CoSnF7 (space group P-1) by r²SCAN+U+rVV10 -> calculated energy band gap 2.78 eV
Na2Se·5H2O (space group Cmcm) by r²SCAN+rVV10 -> main component Vzz of the EFG tensor at Se -3.38 ×10²¹ V/m², (Vxx − Vyy)/Vzz at the Se site 0.01
Li2CaO2 (space group P-3m1) by r2SCAN meta-GGA -> calculated density 2.74 g cm⁻³, crystal binding energy relative to isolated atoms 4.63 eV atom⁻¹
RbTaOBr2Cl2 (space group C2) by r²SCAN+rVV10 shifted to the HSE06 gap -> refractive index extrapolated to infinite wavelength 1.96, electronic contribution to the dielectric constant 3.86, index of refraction at 589 nm 2.05, birefringence in the long-wavelength limit 0.151, birefringence value (Δn) at λ = 589 nm 0.200, reciprocal dispersive power 14